r2SCAN with spin–orbit coupling predicts that CrInTe2 (space group P-3m1, No. 164) has a magnetic anisotropy constant K of 1.04 MJ/m³ and an anisotropy energy E_ani of 0.71 meV per magnetic atom.

r2SCAN gives Y3Mn4Fe4ScO16 (space group P1) a fractional area of the dominant set of symmetry-equivalent faces on the Wulff polyhedron of 42 %.

r2SCAN predicts that LiNbO3-type O3TiZn has an atomic volume of 10 Å³ per atom.

HSE06+D3 predicts that Se4Sn2Sr (space group Fdd2, No. 43) (remark: it relaxed far from the starting structure) has an E_f of -1.0 eV atom⁻¹.

HSE06, on the structure from r2SCANh, of the electrons alone, at long wavelengths predicts that CdO3Ti (space group Pmc21, No. 26) has a n_HSE06 of 2.348 and an optical birefringence from the HSE06 hybrid functional of 0.030.

r2SCAN predicts that AgFPbTe (space group P4/nmm, No. 129) has a calculated band gap of 1.2 eV.

r2SCAN gives HfTa3V8 (space group P3m1) an average Hf Bader charge of 1.12 e, an average Ta Bader charge of 0.11 e and an average V Bader charge of -0.18 e.

r2SCAN gives Au10MgSr (space group Pmmm, No. 47) an electric field gradient (EFG) Vzz at strontium nuclei of 4.22 ×10²¹ V/m², a ηQ(Sr) of 0.71, a magnitude of CQ(Sr) of 31.1 MHz, a highest NQR transition frequency for Sr of 4.97 MHz, an electric field gradient (EFG) Vzz at magnesium nuclei of 2.02 ×10²¹ V/m² and a ηQ(Mg) of 0.50.